Simulation summary

formula, symmetry, method, remark, result
LiFe3O6, R3, r²SCAN+U, -, largest atom-resolved magnetic moment 3.84 μB; saturation magnetic polarisation Js 0.36 T; energy gain of the FM state over the most stable alternative spin configuration -83.5 meV per magnetic atom
BaCu2Cl6, P21, r²SCAN+rVV10, -, largest atom-resolved magnetic moment 0.58 μB; saturation magnetic polarisation Js 0.00 T; energy gain of the FM state over the most stable alternative spin configuration -2 meV per magnetic atom
Sn6Nb5Se16, C2, r²SCAN+rVV10, -, largest atom-resolved magnetic moment 0.52 μB; saturation magnetic polarisation Js 0.00 T; Fermi-level spin polarization magnitude 0.0 %; energy gain of the FM state over the most stable alternative spin configuration -9 meV per magnetic atom
ScCo3B2, P6/mmm, r2SCAN, -, largest atom-resolved magnetic moment 0.54 μB; Fermi-level spin polarization magnitude 5 %
Co2ZrPb, Fm-3m, r2SCAN, -, largest atom-resolved magnetic moment 1.27 μB; saturation magnetic polarisation Js 0.36 T; Fermi-level spin polarization magnitude 89 %; energy gain of the FM state over the most stable alternative spin configuration 109 meV per magnetic atom
CsFeOSe, Ima2, HSE06, -, largest atom-resolved magnetic moment 3.55 μB; saturation magnetic polarisation Js 0.00 T; energy gain of the FM state over the most stable alternative spin configuration -363 meV per magnetic atom
NiAlF6, P-1, r²SCAN+U, -, largest atom-resolved magnetic moment 0.96 μB; saturation magnetic polarisation Js 0.14 T
Gd3Ru, Pnma, r2SCAN, the magnetic order is undecided, largest atom-resolved magnetic moment 7.19 μB; saturation magnetic polarisation Js 2.41 T; Fermi-level spin polarization magnitude 2 %; energy gain of the FM state over the most stable alternative spin configuration 3 meV per magnetic atom